Computed values

Ag3PSe4 (space group I-42m) by r²SCAN+rVV10 -> volume 25 Å³ per atom
CuPSe3 (space group C2/m) by r²SCAN+rVV10 -> volume 22 Å³ per atom